crystal & symmetry & method & remark & result & measured \\
\hline
C$_{16}$H$_{12}$N$_2$O$_2$ & P2$_1$/c & HSE & - & computed smallest direct band-gap energy E$_g$,dir 2.81 eV; computed band-gap energy (incl. SOC) 2.69 eV & - \\
Rb3PuCl6 & P21/c & HSE & - & computed smallest direct band-gap energy E$_g$,dir 3.78 eV & - \\
C$_{10}$H$_6$Br$_2$O$_2$S$_3$ & P$\bar{1}$ & HSE & - & computed smallest direct band-gap energy E$_g$,dir 3.49 eV; computed band-gap energy (incl. SOC) 3.47 eV & - \\
Ca$_3$S$_5$Zn$_2$ & Pnma & r²SCAN & - & computed smallest direct band-gap energy E$_g$,dir 2.75 eV & - \\
CdGeIn$_2$N$_4$ & Pnma & r²SCAN & - & computed smallest direct band-gap energy E$_g$,dir 0.66 eV & - \\
O$_6$SnZr$_2$ & P2$_1$/c & r2SCAN+rVV10 & - & computed smallest direct band-gap energy E$_g$,dir 2.62 eV & - \\
InLiMgO$_4$Zn & I$\bar{4}$m2 & HSE & - & computed smallest direct band-gap energy E$_g$,dir 4.40 eV & - \\
HfMgN$_2$ & I4$_1$/amd & HSE & - & computed smallest direct band-gap energy E$_g$,dir 1.78 eV; computed band-gap energy (incl. SOC) 1.72 eV & - \\
F$_6$FeTi & P$\bar{1}$ & r2SCAN+U & - & computed smallest direct band-gap energy E$_g$,dir 1.58 eV & - \\
Cl$_8$Cu$_2$Pu & P$\bar{1}$ & HSE & - & computed smallest direct band-gap energy E$_g$,dir 2.28 eV & - \\
EuGe2I6 & C2/m & r2SCAN+rVV10 & - & computed smallest direct band-gap energy E$_g$,dir 0.43 eV; computed band-gap energy (incl. SOC) 0.25 eV & - \\
AlCsTe$_3$ & P2$_1$/c & r2SCAN+rVV10 & - & computed smallest direct band-gap energy E$_g$,dir 1.72 eV; computed band-gap energy (incl. SOC) 1.48 eV & - \\
LiAuO2 & I4122 & HSE & - & computed smallest direct band-gap energy E$_g$,dir 3.24 eV; computed band-gap energy (incl. SOC) 3.03 eV; computed minimum direct band gap with spin-orbit coupling 3.06 eV & - \\
Rb2CaUSe4 & P2/m & HSE & - & computed smallest direct band-gap energy E$_g$,dir 2.51 eV & - \\
Ba$_2$Cu$_3$NdO$_6$ & P4/mmm & HSE & 4f levels left out & computed smallest direct band-gap energy E$_g$,dir 2.80 eV & - \\
GaNb3O9 & Pmc21 & GW (G0W0 from r2SCAN) & - & computed smallest direct band-gap energy E$_g$,dir 4.29 eV; QP renormalization factor Z$_{VBM}$ 0.74; QP renormalization factor Z$_{CBM}$ 0.79; computed band-gap energy (incl. SOC) 4.26 eV; computed minimum direct band gap with spin-orbit coupling 4.29 eV & - \\
C$_{10}$H$_{18}$N$_2$NiO$_8$ & P2$_1$/c & HSE & - & computed smallest direct band-gap energy E$_g$,dir 4.45 eV & - \\
BaPr2ZnS5 & I4/mcm & HSE & 4f levels left out & computed smallest direct band-gap energy E$_g$,dir 2.10 eV & - \\
BaFe2OS2 & Pmmn & HSE & - & computed smallest direct band-gap energy E$_g$,dir 2.49 eV & - \\
Mg2Zn3SeS4 & I-4m2 & HSE & - & computed smallest direct band-gap energy E$_g$,dir 3.47 eV; computed band-gap energy (incl. SOC) 3.40 eV; volumetric mass density 3.46 g cm⁻³; formation energy ΔE$_{cp}$ relative to the most competing phases 37 meV/atom & - \\
monticellite (calcium magnesium orthosilicate) & - & GW (G0W0 from r2SCAN) & - & computed smallest direct band-gap energy E$_g$,dir 8.02 eV; QP renormalization factor Z$_{VBM}$ 0.80; QP renormalization factor Z$_{CBM}$ 0.87 & - \\
Cl$_5$MnRb$_2$ & I4mm & HSE & - & computed smallest direct band-gap energy E$_g$,dir 2.21 eV & - \\
CdCl$_5$CsMn & C2/c & r2SCAN+U+rVV10 & - & computed smallest direct band-gap energy E$_g$,dir 3.68 eV & - \\
rock-salt cesium hydride & Fm$\bar{3}$m & r2SCAN+rVV10 & - & computed smallest direct band-gap energy E$_g$,dir 2.55 eV & band gap = 4.4 eV (at zero pressure) \\